Calculated properties

Q: What does r2SCAN give for LaRuAsN in #129?
A: The E_above_hull is 0.0 meV/atom, the cohesion energy is 5.45 eV per atom, the electronic density of states at the Fermi level N(E$_{F}$) is 0.31 per eV per atom, the unrenormalised electronic heat capacity coefficient is 2.96 mJ/(mol K²) and the ρ$_{calc}$ is 7.89 g/cm3.

Task: estimate the r2SCAN result for ScO$_{2}$ in #12.
Answer: Cv (T = 50 K) 2.4 J/(mol K), Cv (T = 100 K) 14.7 J/(mol K), Cv (T = 200 K) 41.1 J/(mol K), Cv (T = 298 K) 54.9 J/(mol K), Cv (T = 600 K) 68.4 J/(mol K) and Cv (T = 1000 K) 72.3 J/(mol K)

Q: What does r2SCAN give for VPd5Au4 in P4/mmm?
A: The E_above_hull is 30 meV/atom, the cohesion energy is 4.04 eV per atom, the electronic density of states at the Fermi level N(E$_{F}$) is 0.62 per eV per atom, the unrenormalised electronic heat capacity coefficient is 14.6 mJ/(mol K²), the ρ$_{calc}$ is 14.39 g/cm3 and the energy of formation including the spin-orbit interaction is -0.159 eV per atom.

Task: estimate the PBEsol+DMFT result for LaCoBi$_{2}$ in #129.
Answer: electronic heat capacity coefficient 28.024 mJ/(mol K²)

Task: estimate the PET-OMAD-S (machine-learned potential) result for Mo$_{6}$PtAg in #200.
Answer: frequency of the lowest Γ-point optical mode (negative values denote imaginary frequencies) 88.17 1/cm, direction-averaged CLTE at 300 K 7.333 ×10⁻⁶ K⁻¹, heat-capacity-weighted average of the mode Grüneisen parameters at 300 K 2.186, C$_{P}$(T = 300 K) 191.20 J/(mol K) and entropy (298.15 K) 260.80 J/(mol K)

Q: What does r2SCAN give for CuSn with 1/10 of the Cu sublattice occupied by Co and 2/10 of the Sn sublattice by Zn (remark: it fails the test of stability)?
A: The relative volume change upon formation from the pure elements is -2.89 %, the formation energy (E$_{form}$) is 0.00691 eV/atom and the energy relative to competing phases is 0.067 eV/atom.

Q: What does r2SCAN give for Sc$_{5}$InN$_{6}$ in #164?
A: The frequency of the lowest Γ-point optical mode (negative values denote imaginary frequencies) is 92.85 1/cm, the direction-averaged CLTE at 300 K is 8.118 ×10⁻⁶ K⁻¹, the heat-capacity-weighted average of the mode Grüneisen parameters at 300 K is 1.848, the C$_{P}$(T = 300 K) is 234.5 J/(mol K) and the entropy (298.15 K) is 211.2 J/(mol K).

Task: estimate the r2SCAN result for InGa$_{4}$Sn$_{2}$ in #15.
Answer: E_above_hull 90 meV/atom, cohesion energy 2.81 eV per atom, electronic density of states at the Fermi level N(E$_{F}$) 0.28 per eV per atom, unrenormalised electronic heat capacity coefficient 4.62 mJ/(mol K²), ρ$_{calc}$ 6.31 g/cm3 and energy of formation including the spin-orbit interaction 0.091 eV per atom